First-principles data

Q: What does r2SCAN with HSE06 band edges give for a H interstitial in BaSr3F8 (space group Pm-3m, no. 221) (in the growth limit that most favours this defect)?
A: The formation energy with the Fermi level at midgap is 1.45 eV.

Task: estimate the r2SCAN with HSE06 band edges result for a F substitutional on O in LaSbO4 (lanthanum orthoantimonate) (space group P2_1/c, no. 14) (4e site at (0.09, 0.12, 0.33), most favorable growth conditions for the defect).
Answer: formation energy with the Fermi level at midgap 0.20 eV

Q: What does r2SCAN+rVV10 with HSE06 band edges give for the Mg vacancy in MgCdZn2Se4 (space group I-42m, no. 121) (in the growth limit that most favours this defect) (remark: further charges may be stable)?
A: The formation energy with the Fermi level at midgap is 1.48 eV.

Q: What does r2SCAN+rVV10 with HSE06 band edges give for a native Te interstitial in MgHg3Te4 (space group P-43m, no. 215) (in the growth limit that most favours this defect)?
A: The formation energy with the Fermi level at midgap is 1.53 eV.